Calculated properties

Cu$_2$GeTe$_2$ (C2/c); r2SCAN+rVV10; DOS at the Fermi level 0.014 per eV per atom
C₁₄H₁₁CdClN₄S (P1̄, no. 2); r2SCAN+rVV10; B$_0$ 14 GPa
ZrPdIn (P6$_3$/mmc); r²SCAN; Drude plasma frequency 4.94 eV; Fermi-surface rms average of v$_F$ 5.99 ×10⁵ m/s; ρ$_{0λ}$ product 12.6 ×10⁻¹⁶ Ω m²; minimum plasma frequency 2.89 eV; ω$_p$,max 7.52 eV; product of resistivity and electron mean free path along the most favourable axis 5.92 ×10⁻¹⁶ Ω m²
C$_{14}$H$_{19}$NO$_4$S (P2$_1$); r2SCAN+rVV10; main component V$_{zz}$ of the EFG tensor at N -7.38 ×10²¹ V/m²; EFG asymmetry parameter η at the N site 0.47; magnitude of the N quadrupole coupling constant 3.65 MHz; N NQR frequency ν$_{NQR}$ (highest line) 3.17 MHz; main component V$_{zz}$ of the EFG tensor at S -27.9 ×10²¹ V/m²; EFG asymmetry parameter η at the S site 0.57
Sr$_3$PdAg$_2$ (Pnma); r²SCAN; shortest Pd–Ag distance 2.79 Å; shortest Sr–Pd distance 3.13 Å
FeRh$_4$Si$_2$(10-11) (R-3m), 3.5 Å film; vdW-DF-C09; total magnetic moment per atom 0.7 μB per atom
Sr2PdCu6Si (R-3m); r²SCAN; width of the photon-energy range with hyperbolic dispersion 0.00 eV; absorptive part ε$_2$ of the interband dielectric function averaged from 800 to 2500 nm 31
KClF$_6$ (R-3); r²SCAN; shortest Cl–F distance 1.80 Å; shortest K–F distance 2.88 Å
ErAgSi (P-62m); r²SCAN; reflectance dip wavelength 570 nm; reflectance at the dip 45 %
LiNiN (Pmc2$_1$); HSE06; largest magnitude of the magnetisation integrated over one Ni-centred atomic sphere 1.22 μB
KNa$_5$Se$_3$ (Cmcm); r2SCAN+rVV10; DOS effective mass m$_d$* of the conduction band 0.26 m_e; N$_c$ at 300 K 3.4e+18 per cm³; energy separation between the two lowest conduction bands 1.23 eV; hole effective mass 2.5 m_e; valence-band density-of-states effective mass 6.0 m_e; N$_v$ at 300 K 3.7e+20 per cm³
CoGa (P21); r²SCAN; highest spin moment in any atom-centred sphere 1.29 μB; ΔE (lowest non-altermagnetic order minus lowest altermagnetic order) -43 meV per magnetic atom
Hf$_6$NiRu$_5$ (Immm); r²SCAN; ΔH$_f$ -0.8 eV per atom
ZrNbMoRu (F-43m); MACE-MPA-0 (machine-learned potential); average volume per atom 17 Å³ per atom
Zr$_7$Pt$_3$ (P6$_3$mc); r²SCAN; density of states at the Fermi level with spin-orbit coupling 0.98 per eV per atom; E$_{coh}$ with spin-orbit coupling 6.20 eV per atom
Pt$_2$Hg$_3$Se$_2$Te$_3$ (C2/m); PET-OMat-S (machine-learned potential) (remark: without LO-TO splitting); maximum zone-center phonon frequency (no LO-TO splitting) 163 cm-1